First-principles data

When Ba4Hg2BiAsSb2 (Pm, monoclinic) is calculated with PET-OMAD-S (machine-learned potential) (remark: doubtful: the cell and its end members may not have kept one structure), the ΔH_mix relative to Ba2HgAsSb (P21/m) and Ba2HgBiSb (P21/m) is 10.14 meV atom⁻¹.